First-principles data

Ba2InBiO6 (space group P4/mmm), P4/mmm order with 67% unlike pairs | r2SCAN | volume 15.3 Å³ per atom